We ran r2SCAN on CdAsP (C2) (at 1 GPa) and found that its largest Cd–ligand distance in the first coordination shell is 2.955 Å and its dilatation ΔV/V is -2.085 %.